DFT results

formula & symmetry & case & functional & result \\
\hline
Bi8S3 & R-3m & - & DFT-HSE06 & calculated band gap 0.00 eV \\
Hf5TaVC3 & P3m1 & at p = 3 GPa & vdW-DF2 & density of states within about 0.2 eV of the Fermi level 0.620 states/eV per atom; spin polarisation near the Fermi level -7.25 %; largest spin moment on one atom 0.905 μB \\